Computed values

PBEsol run on ordered Na₀.₂₅Li₁.₇₅Se (space group P4̄3m, No. 215) finished: unit cell volume = 226.6 Å³, number of atoms in the cell = 12